Simulation summary

NbCr4Al [F-43m, No. 216] by r2SCAN meta-GGA → elastic constant C11 337 GPa, elastic constant C12 165 GPa, elastic constant C44 110 GPa
C12H20N14Ni [P-1, No. 2] by r2SCAN+rVV10 → elastic constant C45 -3.0 GPa, elastic constant C46 -4.6 GPa, elastic constant C56 0.0 GPa
In2GeS4 [C2/m, No. 12] by r2SCAN meta-GGA → elastic constant C46 -7.7 GPa
LaPd4Ga6 [P-6m2, No. 187] by r2SCAN meta-GGA → elastic constant C11 160 GPa, elastic constant C12 100 GPa, elastic constant C13 94.5 GPa, elastic constant C33 170 GPa, elastic constant C44 39.8 GPa